Computed values

When RhPd2Al4 (Cmmm, no. 65) is calculated with r2SCAN, the cell volume (14 atoms) is 212.4 Å³ and the volume per atom is 15.17 Å³.

When SiCl3F (Pnma, no. 62) is calculated with r2SCAN+D4, the cell volume (Z = 4) is 537.4 Å³.

When CaB6O10 (P213) is calculated with r2SCAN, the cell volume (68 atoms) is 741.2 Å³ and the volume per atom is 10.90 Å³.

We ran PBE on NdCo3Sn6 (Pmmn, no. 59) and found that its cell volume is 408.8 Å³, its number of formula units Z is 2 and its volume per atom is 20.44 Å³.

When Ba3ZrSn2O9 (P-3m1, no. 164) is calculated with PBE, the cell volume (Z = 1) is 220.9 Å³.

When MgZn2Ga3 (Cmmm, no. 65) is calculated with PET-OMat-S (machine-learned potential), the cell volume (12 atoms) is 211.0 Å³.

When In2Au3Sb5 (R3m) is calculated with HSE06, the cell volume (hexagonal axes) is 937.7 Å³, the number of formula units Z is 3 and the volume per atom is 31.26 Å³.

When ZrH2S2 (C2/m, no. 12) is calculated with BEEF-vdW, the cell volume (Z = 2) is 210.2 Å³.

When CaCO3 (Pnma, no. 62) is calculated with r2SCAN, the cell volume (20 atoms) is 206.4 Å³ and the volume per atom is 10.32 Å³.

We ran PBE on PrAuCd (P63/mmc, no. 194) and found that its cell volume is 146.2 Å³ and its number of atoms in the cell is 6.

We ran r2SCAN+rVV10 on C15 YFe2 (Fd-3m, no. 227) and found that its cell volume (Z = 8) is 393.4 Å³.

When CsTlTiBr6 (P3m1) is calculated with PBEsol, the cell volume is 288.2 Å³, the number of formula units Z is 1 and the volume per atom is 32.02 Å³.

We ran PBEsol on YH3 (Fm-3m, no. 225) and found that its cell volume is 132.7 Å³ and its number of atoms in the cell is 16.

When Cs8CrO5(N3)3F (P1, no. 1) is calculated with r2SCAN+rVV10, the cell volume (24 atoms) is 548.6 Å³.

We ran LDA on Mg2SnZn2O5 (R3m) and found that its cell volume (hexagonal axes) is 379.0 Å³, its number of formula units Z is 3 and its volume per atom is 12.63 Å³.

We ran SevenNet-0 (machine-learned potential) on Pd9Al2Cd (P-3m1) and found that its cell volume is 186.5 Å³ and its number of atoms in the cell is 12.

When Na2FeInO4 (P2/m, no. 10) is calculated with r2SCAN+U, the cell volume (8 atoms) is 92.16 Å³.

We ran r2SCAN on ScAlN2 (Pna21) and found that its cell volume (16 atoms) is 194.0 Å³.

We ran PBEsol on MnPtNi6 (P4/mmm, no. 123) and found that its cell volume is 89.90 Å³ and its number of formula units Z is 1.

When SrGa6 (P4/mmm, no. 123) is calculated with PBEsol, the cell volume (7 atoms) is 142.6 Å³.

We ran optB88-vdW on KBiZr2O6 (R3) and found that its cell volume (hexagonal axes, Z = 3) is 434.0 Å³.

We ran PBEsol on Ta4RhSi (I422, no. 97) and found that its cell volume is 195.8 Å³, its number of formula units Z is 2 and its volume per atom is 16.32 Å³.

We ran HSE06 on IrPdGe2 (Pmn21, no. 31) and found that its cell volume is 124.8 Å³ and its number of formula units Z is 2.

We ran r2SCAN+rVV10 on RaSr4Se5 (C2/m, no. 12) and found that its cell volume is 643.4 Å³ and its number of formula units Z is 2.

We ran r2SCAN on SrMg5Sn3 (Cmcm, no. 63) and found that its cell volume (Z = 4) is 977.8 Å³.

When CoTi2S4 (C2/m, no. 12) is calculated with PET-OMat-S (machine-learned potential), the cell volume is 219.3 Å³, the number of atoms in the cell is 14 and the volume per atom is 15.66 Å³.

We ran HSE06 on SrCuBi (P-6m2, no. 187) and found that its cell volume (Z = 1) is 85.27 Å³ and its volume per atom is 28.42 Å³.

We ran r2SCAN on Mn4Co3NiAl4Si4 (P-43m, no. 215) and found that its cell volume is 174.9 Å³ and its number of atoms in the cell is 16.

We ran r2SCAN on PtGaSi (P4/nmm, no. 129) and found that its cell volume (6 atoms) is 99.80 Å³.

We ran PBE on Cs2SnI6 double perovskite and found that its cell volume (Z = 4) is 1745 Å³.

When Nd3Mg3AgCd2 (P-62m) is calculated with r2SCAN, the cell volume (Z = 1) is 236.1 Å³.

When Co5ZnO8 (F-43m, no. 216) is calculated with PBE+U, the cell volume (56 atoms) is 539.8 Å³.